1. monoclinic Br2Cl2Hf [P2/c, no. 13]: HSE06+D3 unit cell volume (Z = 2) 319.1 Å³
2. orthorhombic thallium(I) triiodide [Pnma, no. 62]: r2SCAN+rVV10 unit cell volume (16 atoms) 630.4 Å³
3. TlGaSe2 [I4/mcm]: LDA cell volume (16 atoms) 388.3 Å³
4. orthorhombic Mn2Ta3Ti4V [Amm2, no. 38]: PBEsol unit cell volume 300.1 Å³, number of formula units Z 2
5. tetragonal Cu2Li2N2Sr [P4/mbm, no. 127]: r2SCAN conventional cell volume 191.9 Å³, number of atoms in the cell 14
6. BeCdSe2 [I-42d]: LDA unit cell volume (16 atoms) 335.8 Å³, volume per atom 20.99 Å³
7. AlGaSb2 [P-4m2]: PBE volume of the conventional unit cell 120.5 Å³, number of formula units Z 1
8. orthorhombic Ga2GeO4 [Ama2, no. 40]: PBEsol volume of the unit cell 407.5 Å³, number of formula units Z 4
9. PbZnSSe [P3m1]: PBEsol volume of the unit cell 109.9 Å³, number of formula units Z 1, volume per atom 27.48 Å³
10. orthorhombic B2CrMo [Amm2, no. 38]: PBEsol unit cell volume 73.71 Å³, number of formula units Z 2, volume per atom 9.214 Å³
11. ZrHfS2Se2 [P-3m1]: PBE+D3(BJ) volume of the conventional unit cell 137.5 Å³, number of formula units Z 1
12. orthorhombic AuCu4Rh [Pmmm, no. 47]: r2SCAN volume of the unit cell 77.97 Å³, number of atoms in the cell 6